Simulation summary

r2SCAN+U gives K₃TiV₂O₈ [C2/m, monoclinic] a net moment per formula unit of 0.00 μB.
PBEsol+SOC predicts that Ti₂AuAg₃ [P4mm, tetragonal] (remark: another spin order may be lower) has a net moment per formula unit of 0.87 μB.
PW91 gives MnFePdNi₂Pt₃ [Amm2, orthorhombic] (remark: another spin order may be lower) a net moment per formula unit of 9.55 μB.
DFT-r2SCAN gives Sc₄Si₃ [Cmcm, orthorhombic] (remark: the magnetic order is undecided) a net moment per formula unit of 0.45 μB.